Calculated properties

DFT-r2SCAN gives ScAl3C3 (P63/mmc) a unit-cell volume (14 atoms) of 162.1 Å³.